Computed values

r²SCAN run on NbIrGa (P-6m2) finished: Nb 4d projected DOS at the Fermi level (states/eV per Nb atom) = 0.61, Ir 5d projected DOS at the Fermi level (states/eV per Ir atom) = 0.27, Ga 4s projected DOS at the Fermi level (states/eV per Ga atom) = 0.016, Ga 4p projected DOS at the Fermi level (states/eV per Ga atom) = 0.16
RPBE run on Ni25RhPt5AuGe30BAs (Pm), (011) surface, slab: large finished: RPBE-calculated adsorption energy E_ads for H2O = -0.05 eV, RPBE-calculated adsorption energy E_ads for NH3 = -0.78 eV, DFT-RPBE adsorption energy of H2O relative to that of NH3 = 0.73 eV